Calculated properties

Na₂CdCl₄ (#65)
functional: DFT-LDA
V/N: 22.4 Å^3/atom

K₃PaV₂Se₆ (#12)
functional: r2SCAN+rVV10
effective hole mass 6° away from the [101] direction: 21 m0
effective hole mass 15° away from the [101̄] direction: 34 m0
m*h,b: 37 m0

K₃Sn(CO₃)(PO₄) (#11), 119Sn Mössbauer resonance
functional: r²SCAN
Sn isomer shift δ (vs. CaSnO₃ or SnO₂): 3.14 mm/s
Sn quadrupole splitting: 1.95 mm/s
electric field gradient (EFG) Vzz at tin nuclei: -23.5 ×10²¹ V/m²
(Vxx − Vyy)/Vzz at the Sn site: 0.08

Cd₂Be₂S₃Se (#160)
functional: GGA-PBEsol
static dielectric constant κ: 9.3

brownmillerite-type Sr₂In₂O₅, lithium atom occupying a strontium lattice site (LiSr), at the defect's most favorable μ limit
functional: r2SCAN with HSE06 band edges
remark: further charges may be stable
ΔEf(q = +1) with the Fermi energy at the VBM: 2.88 eV
ΔEf(q = 0) with the Fermi energy at the VBM: 1.94 eV
ΔEf(q = -1) with the Fermi energy at the VBM: 2.28 eV

Tl₂Nb₆VCl₁₈ (#148)
functional: r2SCAN+U
remark: without LO-TO splitting
highest optical phonon frequency at Γ: 367 cm^-1

V₂RhPd (#123)
functional: r²SCAN
Fermi-level density of states: 0.67 per eV per atom

MnNi₆Zn₃ (#11)
functional: r²SCAN
Fermi-level density of states: 0.49 per eV per atom

CuSi₂P₃ (#9)
functional: HSE06 + SOC
600 K conductivity-to-relaxation-time ratio (undoped): 0.00073 ×10¹⁸ per Ω m s
900 K conductivity-to-relaxation-time ratio (undoped): 0.033 ×10¹⁸ per Ω m s

Ni3S2 (Cmcm)
functional: r²SCAN
K: 136 GPa

Sr4CaF10 (I4/m), at 300 K
functional: r²SCAN
cubic-to-harmonic force ratio in percent at classical thermal displacements: 21
percentage contribution of four-phonon processes to the scattering of heat-carrying phonons: 7
Wigner coherence term as a percentage of total κL: 11

Cr(110)/1L-GeSe contact
functional: r2SCAN+rVV10 with HSE06 band edges
remark: the sheet didn't stay whole; this method failed a lab check: a barrier's change between two contacts, against spectra
Schottky barrier to the conduction band: 0.926 eV
Schottky barrier to the valence band: 0.945 eV

CsK₆NaGe₆Si₂ (#205)
functional: HSE
computed bandgap: 2.16 eV

wurtzite beryllium selenide, T = 600 K
functional: r²SCAN
κL: 41 W/(m K)
lattice thermal conductivity κl in the absence of isotopic disorder: 58 W/(m K)
lattice thermal conductivity at a grain size of 100 nm: 22 W/(m K)
lattice contribution to the thermal diffusivity: 18 mm²/s
volumetric heat capacity at constant volume: 2.26 MJ/(m³ K)
heat-capacity-weighted anharmonic linewidth (% of frequency): 0.73

Ta3Sn (Pm-3n), +3% uniaxial strain along [111], other dimensions held
functional: OFR2
mean density of states in a window of roughly ±0.2 eV centred on EF: 1.092 states/eV per atom

K₂LiAlP₂ (#72), electron self-trapping
functional: r²SCAN
remark: no self-trapped carrier was found
self-trapping energy: 0.00 eV